First-principles data

When CuFr₅O₂S [P4/mmm] is calculated with r2SCAN+D3(BJ)-ATM, the volume of the conventional unit cell is 336.6 Å³, the number of atoms in the cell is 9 and the volume per atom is 37.40 Å³. When Cu₂EuGaO₇Sr₂ [Ima2] is calculated with DFT-r2SCAN, the cell volume is 680.7 Å³, the number of atoms in the cell is 52 and the volume per atom is 13.09 Å³. When Ta2VSe2S4 [Cm] is calculated with r2SCAN+rVV10, the volume of the unit cell (Z = 2) is 363.4 Å³ and the volume per atom is 20.19 Å³. We ran DFT-r2SCAN on GeH₃Na [R3m] and found that its volume of the unit cell (hexagonal axes) is 245.9 Å³ and its number of atoms in the cell is 15. When AlNb₄Ru₃ [P4/mmm] is calculated with HISS, the unit cell volume (8 atoms) is 127.9 Å³ and the volume per atom is 15.99 Å³. We ran DFT-r2SCAN on elpasolite ErF₆NaRb₂ and found that its unit cell volume is 676.8 Å³, its number of atoms in the cell is 40 and its volume per atom is 16.92 Å³. We ran DFT-r2SCAN on LaPRu [P4/nmm] and found that its unit cell volume (6 atoms) is 134.5 Å³. When SrBeF4 [P21/c] is calculated with DFT-r2SCAN, the cell volume (Z = 4) is 303.8 Å³ and the volume per atom is 12.66 Å³. When Cu₃Te₂ [P4mm] is calculated with optB88-vdW, the cell volume V (5 atoms) is 104.4 Å³. When CSi [P6₃mc] is calculated with Vashishta (force field), the cell volume is 329.9 Å³ and the number of atoms in the cell is 32. When Al₂Cu₄Ni [R3m] is calculated with PET-OMat-S (machine-learned potential), the unit cell volume (hexagonal axes, 21 atoms) is 264.3 Å³. When SrSnS3 [R-3] is calculated with r2SCAN+rVV10, the volume of the unit cell (hexagonal axes, 30 atoms) is 769.8 Å³ and the volume per atom is 25.66 Å³. We ran rVV10 on C₁₆H₂₀S₂ [P1̄] (remark: doubtful: the cell isn't fully relaxed) and found that its volume of the conventional unit cell (38 atoms) is 344.5 Å³. When SrAgGa3 [Cmcm] is calculated with DFT-r2SCAN, the cell volume V is 425.8 Å³ and the number of formula units Z is 4. When LaNi₂SiSn [I4mm] is calculated with DFT-PBEsol, the unit cell volume is 179.8 Å³ and the number of formula units Z is 2. When monoclinic HfO2 [P21/c] is calculated with PET-MAD-S 1.6 (machine-learned potential), the volume of the unit cell (Z = 4) is 138.9 Å³ and the volume per atom is 11.57 Å³. When AgLi₃Sr₃ [Imm2] is calculated with DFT-r2SCAN, the conventional cell volume is 483.8 Å³, the number of formula units Z is 2 and the volume per atom is 34.56 Å³. When PbS₃Se₂Zn₄ [R3m] is calculated with DFT-HSE06, the unit cell volume (hexagonal axes) is 712.9 Å³ and the number of formula units Z is 3. When AsBrGa₂ [R3m] is calculated with rev-vdW-DF2, the unit cell volume (hexagonal axes) is 339.2 Å³, the number of formula units Z is 3 and the volume per atom is 28.27 Å³. When CdCuO₇Zn₅ [R3m] is calculated with MACE-MPA-0 (machine-learned potential), the unit-cell volume (hexagonal axes, Z = 3) is 542.4 Å³. When C₂₀H₁₂Cl₂N₂Pd [P1̄] is calculated with r2SCAN+rVV10, the cell volume (Z = 2) is 843.6 Å³. We ran PET-MAD-S 1.6 (machine-learned potential) on Sc2AlAs3 [P-6m2] and found that its unit cell volume is 122.2 Å³ and its number of atoms in the cell is 6. We ran PET-OMat-S (machine-learned potential) on AlCuIr₂ [P4/mmm] and found that its unit cell volume (4 atoms) is 53.68 Å³. We ran MACE-MPA-0 (machine-learned potential) on Co₄CuPdPt₂ [P2/m] and found that its cell volume V (8 atoms) is 104.9 Å³.